Calculated properties

compound	space group	method	orbital-resolved DOS at E_F for Ba 5d (eV⁻¹ per Ba atom)	orbital-resolved DOS at E_F for Zn 3d (eV⁻¹ per Zn atom)	orbital-resolved DOS at E_F for P 3p (eV⁻¹ per P atom)
ZnBaP2	I4/mmm	r2SCAN	0.17	0.001	0.20